Computed values

We ran r²SCAN on Ti$_3$C$_2$ [Fddd, orthorhombic] and found that its mean imaginary part of the interband dielectric function from 800 to 2500 nm is 28.
We ran r2SCAN+D3(BJ)-ATM on ZrMo2O8 [Pmn21] and found that its ⟨ε$_∞$⟩ is 3.462 and its mean long-wavelength refractive index is 1.861.
We ran r2SCAN+rVV10 on Tl$_2$Ac$_2$Ti$_3$O$_{10}$ [I4/mmm, tetragonal] and found that its m$_h$ (∥ ab) is 0.71 m_e.
We ran r2SCAN+rVV10 on non-crystalline arsenic-tellurium-selenium-sulfur (13 at.% As, 15 at.% Te, 41 at.% Se and 31 at.% S) (remark: a learned potential made the glass) and found that its harmonic specific heat at 100 K is 0.236 kJ/(kg K), its harmonic specific heat at 150 K is 0.281 kJ/(kg K), its harmonic specific heat at 200 K is 0.305 kJ/(kg K), its harmonic specific heat at 250 K is 0.319 kJ/(kg K), its harmonic specific heat at 300 K is 0.328 kJ/(kg K) and its harmonic specific heat at 400 K is 0.337 kJ/(kg K).
When ordered K$_{0.5}$Na$_{2.5}$P [Immm, orthorhombic] is calculated with r2SCAN+rVV10, the magnetic moment is 0.00 μ_B/atom.
When CuScTe$_2$ [C2/m, monoclinic] is calculated with r2SCAN+rVV10, the 5p orbital population per Te atom (occupied states) is 4.7 and the VBM-referenced center of mass of the occupied Te 5p partial DOS is -3.36 eV.
When Li4PuO4 [C2/m] is calculated with r²SCAN, the magnetic moment is 0.00 μ_B/atom.
We ran rigid-ion Morse (force field) on Ca$_2$MgO$_3$ [P$\bar{3}$m1, trigonal] and found that its elastic modulus C$_{44}$ is 86.54 GPa, its ν (Hill average) is 0.290, its polycrystalline longitudinal elastic wave velocity v$_l$ is 7.899 km/s, its v$_t$ (polycrystal) is 4.294 km/s and its θ$_D$ from elastic constants is 618.9 K.
When In on Cd's site in AgCd2AlO4 [I-42m] is calculated with r2SCAN with HSE06 band edges, the transition level ε(+1/0) measured from the VBM is 1.34 eV and the transition level ε(+1/0) measured down from the CBM is 0.02 eV.
We ran r²SCAN on Ti$_4$GaN$_2$ [Cmcm, orthorhombic] and found that its shear modulus G is 121 GPa, its modulus of elasticity in tension is 300 GPa, its Poisson's ratio σ is 0.24, its theoretical density is 5.56 g/cm³, its B is 195 GPa and its universal anisotropy is 0.26.
We ran r²SCAN on Y$_2$NiCu$_3$Ga$_4$ [P$\bar{4}$m2, tetragonal] and found that its stiffness coefficient c$_{11}$ is 171 GPa, its stiffness coefficient c$_{12}$ is 58.5 GPa, its stiffness coefficient c$_{13}$ is 90.3 GPa, its stiffness coefficient c$_{33}$ is 156 GPa, its stiffness coefficient c$_{44}$ is 47.3 GPa and its stiffness coefficient c$_{66}$ is 41.6 GPa.
When C$_{20}$H$_{17}$NO [P$\bar{1}$, triclinic] is calculated with HSE06, the calculated direct band gap is 4.06 eV and the calculated SOC-corrected band gap is 4.04 eV.
We ran r2SCAN+rVV10 on CuUCl$_6$ [C2/m, monoclinic] and found that its effective mass of electrons in the [10$\bar{1}$] direction is 0.66 m_e and its effective mass of electrons in the [101] direction is 5.1 m_e.
When TaNi [Pnma, orthorhombic] is calculated with HSE06, the atomic volume is 14.3 Å3/atom.
When 1T-HfSe2 [P-3m1] is calculated with Boltzmann equation in r2SCAN+rVV10, the coherence fraction κ$_C$/(κ$_P$ + κ$_C$) at 300 K from r2SCAN BTE calculations is 0.84 %, the maximum-to-minimum directional phonon thermal conductivity ratio at 300 K from vdW-corrected r²SCAN is 5.15, the lattice thermal conductivity along the least conductive direction at 300 K (BTE, r2SCAN) is 2.21 W/m·K, the mean fractional phonon linewidth ⟨Γ/ω⟩ at T = 300 K from vdW-corrected r²SCAN is 2.8 % and the lattice thermal conductivity (κ$_{xx}$ + κ$_{yy}$ + κ$_{zz}$)/3 at 300 K (r2SCAN, BTE) is 8.35 W/m·K.
We ran r²SCAN on Sc$_4$Ag$_2$AuIn [R$\bar{3}$m, rhombohedral] and found that its shear modulus G is 34.5 GPa, its modulus of elasticity in tension is 92.0 GPa, its Poisson's ratio σ is 0.33, its theoretical density is 7.21 g/cm³, its B is 91.5 GPa and its universal anisotropy is 1.4.